1. RbLiUSe3 (P21/m): r2SCAN+rVV10 energy above hull 24 meV/atom, cohesive energy 4.31 eV/atom, states at Fermi level 0.43 per eV per atom, unenhanced Sommerfeld coefficient 6.12 mJ/(mol K²), density 5.29 g/cm³, formation energy with spin-orbit coupling -1.548 eV/atom